DFT results

KRb3Sr4As4 [I4mm] by DFT (r2SCAN) -> conventional cell volume (24 atoms) 942.8 Å³
pyrite CoS2 by DFT (PBEsol) -> conventional cell volume 157.2 Å³, number of atoms in the cell 12
HfSiO4 [P2, no. 3] by MACE-MPA-0 (machine-learned potential) -> conventional cell volume 303.4 Å³, number of formula units Z 3, volume per atom 16.85 Å³
CaTiO3 [Imma, no. 74] by DFT (PBE) -> conventional cell volume 229.8 Å³, number of formula units Z 4